Calculated properties

When wurtzite BP (P63mc) (+3% uniaxial strain along [0001]) is calculated with GFN1-xTB (tight binding), the strain-induced change in total energy is 12.94 meV/atom and the uniaxial normal stress (compression negative) is 11.22 GPa. When BaCa2PAs (P4mm) (+0.8% (100) biaxial strain) is calculated with PBE, the strain-induced change in total energy is 0.786 meV/atom and the average in-plane stress (σxx + σyy)/2 (tensile > 0) is 0.459 GPa. When O3-sodium cobalt oxide (R-3m) ((0001) plane strained biaxially by +1%, remaining dimensions unchanged) is calculated with LDA, the strain-induced change in total energy is 2.562 meV/atom and the average in-plane stress (σxx + σyy)/2 (tensile > 0) is 4.517 GPa. When B1 zinc monoxide (+1% (001) biaxial strain) is calculated with HSE06 (remark: doubtful: it includes the strain energy of another functional's geometry), the strain-induced change in total energy is 1.375 meV/atom. We ran PBEsol+D3 on ordered Mg0.5Cd0.5S (P-4m2) (+2% (001) biaxial strain) and found that its strain-induced change in total energy is 2.407 meV/atom and its average in-plane stress (σxx + σyy)/2 (tensile > 0) is 0.824 GPa. We ran PBEsol on HfZrV2Si2Ge2 (Pmm2) (uniaxial strain ε = -2.25% along [001]) (remark: doubtful) and found that its strain-induced change in total energy is 1.451 meV/atom. When diamond cubic elemental tin (+2.25% (110) biaxial strain) is calculated with GFN1-xTB (tight binding), the strain-induced change in total energy is 10.59 meV/atom and the average in-plane stress (σxx + σyy)/2 (tensile > 0) is 2.047 GPa. We ran SevenNet-0 (machine-learned potential) on TaNbO5 (Pmc21) ((010) plane strained biaxially by +3%, remaining dimensions unchanged) and found that its strain-induced change in total energy is 5.234 meV/atom and its average in-plane stress (σxx + σyy)/2 (tensile > 0) is 1.392 GPa. When rutile GeO2 (P42/mnm) (+3% biaxial strain in the (100) plane) is calculated with rigid-ion Morse (force field), the strain-induced change in total energy is 26.49 meV/atom and the average in-plane stress (σxx + σyy)/2 (tensile > 0) is 14.48 GPa. We ran PET-OMAD-S+D3(BJ) (machine-learned potential) on zinc-blende CdTe (F-43m) (+0.5% biaxial strain in the (001) plane) and found that its strain-induced change in total energy is 0.177 meV/atom and its average in-plane stress (σxx + σyy)/2 (tensile > 0) is 0.174 GPa. We ran PBEsol on MgHgSe2 (R3m) (+2% biaxial strain in the (10-10) plane) and found that its strain-induced change in total energy is 4.214 meV/atom and its average in-plane stress (σxx + σyy)/2 (tensile > 0) is 1.200 GPa. When titanium(III) nitride (-3.6% [110] uniaxial strain, lateral dimensions fixed) is calculated with SevenNet-0 (machine-learned potential), the strain-induced change in total energy is 19.89 meV/atom and the uniaxial normal stress (compression negative) is -19.23 GPa. We ran MEAM (force field) on L10 PtFe (P4/mmm) (-3% biaxial strain in the (110) plane) (remark: not the ground state) and found that its strain-induced change in total energy is 16.66 meV/atom and its average in-plane stress (σxx + σyy)/2 (tensile > 0) is -7.273 GPa. We ran PBEsol on PbFCl-type lanthanum sulfofluoride (-1.5% (001) biaxial strain) and found that its strain-induced change in total energy is 4.491 meV/atom and its average in-plane stress (σxx + σyy)/2 (tensile > 0) is -2.503 GPa. We ran PET-MAD-S 1.6 (machine-learned potential) on Cu2Al3 (P-3m1) (+1% (0001) biaxial strain) and found that its strain-induced change in total energy is 2.273 meV/atom and its average in-plane stress (σxx + σyy)/2 (tensile > 0) is 2.440 GPa. When InB3N4 (P-43m) (+1.5% (001) biaxial strain) is calculated with MACE-MPA-0 (machine-learned potential), the strain-induced change in total energy is 4.495 meV/atom and the average in-plane stress (σxx + σyy)/2 (tensile > 0) is 5.888 GPa.